First-principles data

According to rev-vdW-DF2, GeBiSb3Te7 in P3m1 has a conventional cell volume (12 atoms) of 384.9 Å³. According to PET-OMat-S (machine-learned potential), Ga2Al2SnO8 in C2/m has a cell volume V (26 atoms) of 300.8 Å³. According to r2SCAN meta-GGA, Ga2OF4 in P21/c has a volume of the conventional unit cell of 298.5 Å³, a number of atoms in the cell of 28 and a volume per atom of 10.66 Å³. At the DFT-LDA level, L12 Cu3Au shows a volume of the unit cell of 49.85 Å³ and a number of formula units Z of 1. At the HSE06 hybrid DFT level, Na4ZnAs2 in R-3m shows a volume of the unit cell (hexagonal axes, Z = 3) of 571.8 Å³. At the PET-OMat-S+D3(BJ) (machine-learned potential) level, YInGa2N4 in I-4 shows a volume of the conventional unit cell (16 atoms) of 223.3 Å³. According to EAM (force field), WPtNi2Al4 in R3m has a unit cell volume (hexagonal axes) of 359.9 Å³ and a number of atoms in the cell of 24. According to r2SCAN meta-GGA, Mg6N2Te3 in I4/mmm has a conventional cell volume of 429.7 Å³ and a number of atoms in the cell of 22.